First-principles data

Calculations on Na incorporated on the Si sublattice (Na_Si) in full-Heusler MnCo2Si (site fraction 1/8) with r2SCAN yield a length of lattice vector a of 5.605 Å, a doped-site bond distance d_avg, averaged over the 8 nearest neighbours of 2.529 Å and a change in average atomic volume of 1.128 %. With r2SCAN + SOC, we obtain for Ag2ZnSiO4 (Pc, No. 7) (remark: The undoped crystal's own electrons and holes change the coefficient by 10 μV/K or more up to 10¹⁹ per cm³ at 900 K, and the second set's often at heavier doping and lower temperature too. Those values, of which some even have their sign reversed, hang on the gap, and on giving electrons and holes the same relaxation time. r2SCAN usually makes a gap too narrow. HSE06 gives these bands a gap of 2.18 eV; The holes are so heavy that they may hop rather than move in bands, which the calculation assumes) an intrinsic electrical conductivity divided by the relaxation time at 600 K of 0.0010 ×10¹⁸ per Ω m s and an intrinsic electrical conductivity divided by the relaxation time at 900 K of 0.043 ×10¹⁸ per Ω m s. With HSE06 + SOC, we obtain for valence-band holes in Ag2AsPSe4 (P1, No. 1) a (S²σ/τ)_max at room temperature of 22 ×10¹⁰ W/(m K² s), a (S²σ/τ)_max at T = 600 K of 45 ×10¹⁰ W/(m K² s) and a (S²σ/τ)_max at T = 900 K of 59 ×10¹⁰ W/(m K² s). With r2SCAN+U shifted to the HSE06 gap, we obtain for NaMnPdO4 (Imma, No. 74) a refractive index na at 589 nm of 2.49, a n (E ∥ b, λ = 589 nm) of 2.73 and a n (E ∥ c, λ = 589 nm) of 2.44. Calculations on SrPd2Al9 (I41/amd, No. 141) with r2SCAN yield an rms Fermi velocity of 4.60 10⁵ m/s, a ħω_p,a of 2.80 eV, a ħω_p,b of 2.80 eV and a c-axis plasma frequency of 4.78 eV. With r2SCAN, we obtain for Ca2Rh4GaSn3 (P-4m2, No. 115) an average Bader volume of Ca of 14.4 Å^3, an average Bader volume of Rh of 23.5 Å^3, an average Bader volume of Ga of 16.9 Å^3 and an average Bader volume of Sn of 21.9 Å^3. With PBEsol, we obtain for Pb3MgSnTe5 (R3m) a formation enthalpy of -0.44 eV/atom. Calculations on Sr3Ag2Mg2P4 (P-3m1) with PBEsol yield a calculated energy band gap of 0.21 eV.